First-principles data

hexagonal GdZnTl (P6_3/mmc, no. 194) by r2SCAN -> site moments (Gd) 7.27 μB
monoclinic Ba8GeN2 (C2/m, no. 12) by r2SCAN+rVV10 -> site moments (Ge) 0.09 μB
Mg2MnIrO6 (R3) by r2SCAN+U -> site moments (Mn) 3.16 μB, site moments (Ir) -0.64 μB
TiNb2Zn6 (P6/mmm) by r2SCAN -> site moments (Ti) 0.14 μB